First-principles data

Ti4NiRh (P4/mmm) / DFT (PBEsol) / cell volume (6 atoms) 86.93 Å³
Tl2MnSnS4 (I-42m) / HSE06 hybrid DFT / cell volume (Z = 2) 415.1 Å³
Ba2Si3 (Imm2) / DFT (PBEsol) / cell volume (Z = 2) 295.6 Å³ / volume per atom 29.56 Å³
V5Si (Cmmm) / r2SCAN meta-GGA / cell volume (12 atoms) 156.6 Å³
AgCdGaSe3 (Cc) / DFT (PBEsol) / cell volume 615.5 Å³ / number of atoms in the cell 24
rutile VO2 / SevenNet-l3i5 (machine-learned potential) (remark: doubtful: it relaxed to a cell whose proportions differ from the given one's by over 8%) / cell volume (6 atoms) 61.86 Å³
KP3 (I4/mcm) / DFT-LDA / cell volume 429.6 Å³ / number of formula units Z 4 / volume per atom 26.85 Å³
Cr2W5 (C2/m) / r2SCAN meta-GGA / cell volume 206.3 Å³ / number of formula units Z 2